tetragonal NiAlIO₆ [P4₂nm] by r²SCAN → mean local plus induced spin moment per Ni atom 2 μB
CHKN2 [P212121] by r²SCAN+rVV10 → average Bader volume of K 19.7 Å³, average Bader volume of C 7.4 Å³, average Bader volume of N 19.7 Å³, average Bader volume of H 3.0 Å³
AlB4O7(OH) [Pmmn] by r²SCAN → ρ 3.43 g/cm^3, decomposition energy ΔE_d (compound minus competing phases) 75 meV/atom, E_coh 6.28 eV atom⁻¹
monoclinic BaMgP₂O₇ (barium magnesium pyrophosphate) [P2₁/c], CB electrons by HSE06 + SOC → maximum PF/τ at 300 K 3.0 ×10¹⁰ W/(m K² s), maximum PF/τ at 600 K 8.3 ×10¹⁰ W/(m K² s), maximum PF/τ at 900 K 15 ×10¹⁰ W/(m K² s)
cubic Y₂Si₂O₇ (yttrium disilicate) [Fd3̄m], -0.5% [110] uniaxial strain by r²SCAN → strain energy 0.334 meV/atom, applied uniaxial stress (σ > 0 for tension) -1.812 GPa
Mg3Rh3Bi [R-3m] by r²SCAN → ratio of absorption cross-section to particle volume for a small sphere suspended in water at wavelengths of 400 to 700 nm 23 μm²/μm³, ratio of absorption cross-section to particle volume for a small sphere suspended in water at wavelengths of 700 to 1350 nm 4.9 μm²/μm³
Sn2(SO4)3 [P-1] by r²SCAN → Sn 5s orbital occupancy per atom 1.2, DOS-weighted average of E − E_VBM over occupied Sn 5s states -4.33 eV, Sn 5p orbital occupancy per atom 0.9, DOS-weighted average of E − E_VBM over occupied Sn 5p states -6.24 eV, S 3p orbital occupancy per atom 1.2, DOS-weighted average of E − E_VBM over occupied S 3p states -6.83 eV
Mn2SnS4 [Cmmm], at 300 K by r²SCAN → κ_ph ∥ a 2.1 W/m·K, b-axis lattice thermal conductivity 2.2 W/m·K, lattice thermal conductivity along [001] 3.8 W/m·K
orthorhombic MnAlSi [Pnma] by r²SCAN → formation energy per atom -0.26 eV atom⁻¹
tetragonal HfNi₂Ir [P4/mmm] by r²SCAN → formation energy per atom -0.62 eV atom⁻¹
argutite (germanium dioxide), vacancy-gallium pair (V_{O}–Ga_{Ge}) by HSE06 → (+/-) transition level above the valence band 2.99 eV, (+/-) transition level below the conduction band 0.75 eV
Ca5P8 [C2/m] by LDA → formation energy per atom -0.98 eV atom⁻¹